DFT results

r²SCAN predicts that rhombohedral Na4Mn3TaS8 [R-3m] has an E_hull of 29 meV per atom, an energy of cohesion of 4.06 eV per atom, a DOS at EF of 0.33 per eV per atom, a bare Sommerfeld coefficient of 12.5 mJ/(mol K²), a mass per unit volume of 3.76 g/cm³ and a DFT+SOC formation energy of -1.214 eV per atom. r²SCAN gives trigonal Y9In3O2 [P-3m1] an E_hull of 35 meV per atom, an energy of cohesion of 4.77 eV per atom, a DOS at EF of 0.53 per eV per atom, a bare Sommerfeld coefficient of 17.5 mJ/(mol K²) and a mass per unit volume of 5.81 g/cm³. r²SCAN predicts that orthorhombic ThWB4 [Cmmm] has an E_hull of 0.0 meV per atom, an energy of cohesion of 7.00 eV per atom, a DOS at EF of 0.33 per eV per atom, a bare Sommerfeld coefficient of 4.68 mJ/(mol K²), a mass per unit volume of 11.18 g/cm³ and a DFT+SOC formation energy of -0.549 eV per atom. As measured, it has a density of 11.25 g/cm³ (X-ray density, X-ray diffraction). GGA-PBEsol gives orthorhombic TiGeO4 [Cmmm] a wavenumber of the lowest-lying optical phonon at the Brillouin zone centre (negative if imaginary) of 111.1 cm⁻¹, an isotropically averaged linear thermal expansion coefficient (TEC) at room temperature of 6.407 ppm/K, an average Grüneisen parameter at room temperature of 1.409, an isobaric heat capacity at room temperature of 109.56 J/(mol K) and a standard entropy at 298.15 K of 93.24 J/(mol K). PBEsol+DMFT predicts that monoclinic V2Mo2S4Te3Se [Pm] has an electronic specific-heat coefficient γ of 41.77 mJ/(mol K²). r²SCAN predicts that tetragonal MoRh3Pt12 [P4/mmm] has an E_hull of 56 meV per atom, an energy of cohesion of 5.71 eV per atom, a DOS at EF of 1.37 per eV per atom, a bare Sommerfeld coefficient of 51.8 mJ/(mol K²), a mass per unit volume of 18.99 g/cm³ and a DFT+SOC formation energy of -0.076 eV per atom. PBEsol+DMFT predicts that monoclinic Co2IrPd [P2_1/m] has an electronic specific-heat coefficient γ of 59.88 mJ/(mol K²). r²SCAN gives monoclinic Y2CrNiSi2C [Cm] an E_hull of 36 meV per atom, an energy of cohesion of 5.41 eV per atom, a DOS at EF of 0.44 per eV per atom, a bare Sommerfeld coefficient of 7.35 mJ/(mol K²) and a mass per unit volume of 5.31 g/cm³.